DFT results

formula  space group  theory  result
InGaSnF6  P3m1  r2SCAN+rVV10  unit cell volume (Z = 1) 140.0 Å³
zinc-blende gallium(III) phosphide  -  PET-MAD-S 1.6 (machine-learned potential)  unit cell volume 161.8 Å³; number of formula units Z 4; volume per atom 20.22 Å³
Cu2Pt  P-3m1  r2SCAN  cell volume 39.36 Å³; number of formula units Z 1
LaScNb2O8  I-4  PBE  volume of the conventional unit cell 308.5 Å³; number of formula units Z 2
CoS  F-43m  PBEsol  conventional cell volume (8 atoms) 116.8 Å³; volume per atom 14.60 Å³
Ir4B3  Fmm2  r2SCAN  unit cell volume 318.9 Å³; number of atoms in the cell 28; volume per atom 11.39 Å³
Mn2Pd9Ag  P4/mmm  r2SCAN  unit cell volume 180.6 Å³; number of formula units Z 1
C16H16BeN2O3  P-1  r2SCAN+rVV10  volume of the unit cell (Z = 2) 696.2 Å³; volume per atom 9.160 Å³
Sn3PbSi  R3m  vdW-DF-cx  volume of the unit cell (hexagonal axes) 1011 Å³; number of atoms in the cell 30; volume per atom 33.71 Å³
Li4AsP3Se8  Cm  PBEsol  volume of the conventional unit cell 635.9 Å³; number of atoms in the cell 32
RhCo3  P-6m2  PET-OMat-S (machine-learned potential)  unit-cell volume (Z = 1) 47.38 Å³
Ga3As2Sb  I-4m2  PBE  cell volume 311.1 Å³; number of atoms in the cell 12
Ag2HgSnSe4  Pc  r2SCAN+rVV10  conventional cell volume (Z = 2) 442.6 Å³
delafossite copper indium oxide  R-3m  SCAN  cell volume (hexagonal axes) 164.1 Å³; number of formula units Z 3
matlockite-type strontium fluoride chloride  P4/nmm  vdW-DF3-opt2  unit cell volume 116.6 Å³; number of atoms in the cell 6
Y4SiO8  C2/m  PBEsol  conventional cell volume (26 atoms) 349.8 Å³
C14H20CuF12N2O2  P2/c  SevenNet-l3i5+D3(BJ) (machine-learned potential)  volume of the unit cell (102 atoms) 975.7 Å³; volume per atom 9.566 Å³
GaIn3As2Sb2  P3m1  r2SCAN  unit cell volume (8 atoms) 242.4 Å³
lithium bismuthate (LiBiO3)  R-3  revTPSS  unit cell volume (hexagonal axes) 379.0 Å³; number of atoms in the cell 30; volume per atom 12.63 Å³
Ca3PBr3  Pm-3m  r2SCAN+D3(BJ)  cell volume 197.9 Å³; number of formula units Z 1
Hf3GeSi2N8  Pm  PET-MAD-S 1.6 (machine-learned potential)  unit cell volume 192.5 Å³; number of formula units Z 1; volume per atom 13.75 Å³
Na3As  P63/mmc  r2SCAN+rVV10  volume of the unit cell (8 atoms) 195.1 Å³
Ba7SrPb4Ti4O24  Pmm2  r2SCAN  unit cell volume 580.0 Å³; number of formula units Z 1
Fe4CoAl4Ge  P4/m  r2SCAN  unit cell volume (Z = 1) 121.7 Å³; volume per atom 12.17 Å³